First-principles data

SrCu2O4 in I41/a, O vacancy by DFT-HSE06 (remark: further charges may be stable) -> trap level E<sub>t</sub> − E<sub>v</sub> (+/0) 1.10 eV, trap depth E<sub>c</sub> − E<sub>t</sub> (+/0) 1.21 eV
Pb2Ti3O8 in C2/m, interstitial H by DD-RSH-CAM -> trap level E<sub>t</sub> − E<sub>v</sub> (+/0) 2.97 eV, trap depth E<sub>c</sub> − E<sub>t</sub> (+/0) 0.70 eV, trap level E<sub>t</sub> − E<sub>v</sub> (0/−) 3.08 eV, trap depth E<sub>c</sub> − E<sub>t</sub> (0/−) 0.59 eV